the YMg$_4$Te$_6$(0001) surface in #164 was studied in r2SCAN meta-GGA, where its work function equals 6.0 eV.

Na$_4$ZnMnO$_6$ in #5 was studied in HSE06 hybrid DFT, where its calculated smallest direct gap equals 0.93 eV.